DFT (r2SCAN) predicts that tetragonal NiAgAu (P4/nmm, tetragonal) has a ΔE_hull of 91 meV per atom, a cohesive energy of the solid of 3.61 eV atom⁻¹, a N(EF) of 0.62 per eV per atom, a γ_band of 4.41 mJ/(mol K²), a D_calc of 13.32 g cm⁻³ and a formation energy per atom including spin-orbit coupling of 0.032 eV atom⁻¹. DFT (r2SCAN) gives rhombohedral Ba2Pd6AgB (R-3m, rhombohedral) a ΔE_hull of 40 meV per atom, a cohesive energy of the solid of 4.25 eV atom⁻¹, a N(EF) of 0.22 per eV per atom, a γ_band of 5.2 mJ/(mol K²) and a D_calc of 8.50 g cm⁻³. DFT (r2SCAN) gives hexagonal ScTc2Be9 (P63/mmc, hexagonal) a ΔE_hull of 0.0 meV per atom, a cohesive energy of the solid of 4.56 eV atom⁻¹, a N(EF) of 0.22 per eV per atom, a γ_band of 6.1 mJ/(mol K²) and a D_calc of 4.53 g cm⁻³. DFT (r2SCAN) predicts that orthorhombic ScFe2C2 (Fddd, orthorhombic) has a ΔE_hull of 124 meV per atom, a cohesive energy of the solid of 5.86 eV atom⁻¹, a N(EF) of 0.62 per eV per atom, a γ_band of 7.35 mJ/(mol K²) and a D_calc of 5.83 g cm⁻³. DFT (r2SCAN) predicts that tetragonal SrAgIn2Sn (I4mm, tetragonal) has a ΔE_hull of 0.0 meV per atom, a cohesive energy of the solid of 2.98 eV atom⁻¹, a N(EF) of 0.18 per eV per atom, a γ_band of 2.10 mJ/(mol K²), a D_calc of 6.68 g cm⁻³ and a formation energy per atom including spin-orbit coupling of -0.438 eV atom⁻¹. DFT (r2SCAN) gives monoclinic Ta6W3Ru (P21/m, monoclinic) a ΔE_hull of 13 meV per atom, a cohesive energy of the solid of 7.98 eV atom⁻¹, a N(EF) of 0.52 per eV per atom, a γ_band of 12.3 mJ/(mol K²), a D_calc of 17.21 g cm⁻³ and a formation energy per atom including spin-orbit coupling of -0.186 eV atom⁻¹. DFT (r2SCAN) gives Sc11Mg13 (Cmmm) a ΔE_hull of 1 meV per atom, a cohesive energy of the solid of 2.81 eV atom⁻¹, a N(EF) of 0.80 per eV per atom, a γ_band of 45.1 mJ/(mol K²) and a D_calc of 2.41 g cm⁻³. DFT (r2SCAN) gives LaNb2Al4 (I4/mmm) a ΔE_hull of 64 meV per atom, a cohesive energy of the solid of 4.85 eV atom⁻¹, a N(EF) of 0.89 per eV per atom, a γ_band of 14.77 mJ/(mol K²) and a D_calc of 5.29 g cm⁻³. DFT (r2SCAN) predicts that tetragonal MnPt14Cu (P4/mmm, tetragonal) has a ΔE_hull of 17 meV per atom, a cohesive energy of the solid of 5.58 eV atom⁻¹, a N(EF) of 1.19 per eV per atom, a γ_band of 45.0 mJ/(mol K²), a D_calc of 19.73 g cm⁻³ and a formation energy per atom including spin-orbit coupling of -0.157 eV atom⁻¹. DFT (r2SCAN) predicts that ZrTiMn2 (P4/mmm) has a ΔE_hull of 66 meV per atom, a cohesive energy of the solid of 4.27 eV atom⁻¹, a N(EF) of 1.13 per eV per atom, a γ_band of 10.64 mJ/(mol K²) and a D_calc of 6.13 g cm⁻³. DFT (r2SCAN) predicts that cubic CoZnSb (F-43m, cubic) has a ΔE_hull of 113 meV per atom, a cohesive energy of the solid of 2.90 eV atom⁻¹, a N(EF) of 0.68 per eV per atom, a γ_band of 4.83 mJ/(mol K²), a D_calc of 8.18 g cm⁻³ and a formation energy per atom including spin-orbit coupling of 0.013 eV atom⁻¹. DFT (r2SCAN) gives hexagonal ZrAu2 (P6/mmm, hexagonal) a ΔE_hull of 68 meV per atom, a cohesive energy of the solid of 4.75 eV atom⁻¹, a N(EF) of 0.55 per eV per atom, a γ_band of 3.93 mJ/(mol K²), a D_calc of 14.5 g cm⁻³ and a formation energy per atom including spin-orbit coupling of -0.606 eV atom⁻¹. DFT (r2SCAN) predicts that cubic ZrFe4Ni (F-43m, cubic) has a ΔE_hull of 142 meV per atom, a cohesive energy of the solid of 4.87 eV atom⁻¹, a N(EF) of 1.02 per eV per atom, a γ_band of 14.46 mJ/(mol K²) and a D_calc of 7.77 g cm⁻³. DFT (r2SCAN) gives FePt12Zn3 (P4/mmm) a ΔE_hull of 0.0 meV per atom, a cohesive energy of the solid of 5.18 eV atom⁻¹, a N(EF) of 0.78 per eV per atom, a γ_band of 29.6 mJ/(mol K²), a D_calc of 18.25 g cm⁻³ and a formation energy per atom including spin-orbit coupling of -0.330 eV atom⁻¹. DFT (r2SCAN) gives PtAu3Sn6 (P21/c) a ΔE_hull of 54 meV per atom, a cohesive energy of the solid of 3.71 eV atom⁻¹, a N(EF) of 0.34 per eV per atom, a γ_band of 7.9 mJ/(mol K²), a D_calc of 10.46 g cm⁻³ and a formation energy per atom including spin-orbit coupling of -0.163 eV atom⁻¹. DFT (r2SCAN) predicts that monoclinic Ni3Pt7 (C2/m, monoclinic) has a ΔE_hull of 22 meV per atom, a cohesive energy of the solid of 5.47 eV atom⁻¹, a N(EF) of 0.99 per eV per atom, a γ_band of 23.2 mJ/(mol K²), a D_calc of 18.15 g cm⁻³ and a formation energy per atom including spin-orbit coupling of -0.083 eV atom⁻¹. As measured, Pt0.7Ni0.3 (alloy, Fm-3m) has a formation enthalpy of -7.238 kJ/mol (298 K, solid solution, from solid Pt and Ni).